First-principles data

Task: estimate the r²SCAN+rVV10 result for rhombohedral DyRbSe$_{2}$ in R$\bar{3}$m, no. 166 (remark: 4f moments left out).
Answer: total magnetic moment 0.00 μB per formula unit

Q: What does r²SCAN+rVV10 give for cubic GaAgK$_{2}$H$_{6}$ in Fm$\bar{3}$m, no. 225?
A: The magnetic moment per formula unit is 0.00 μB.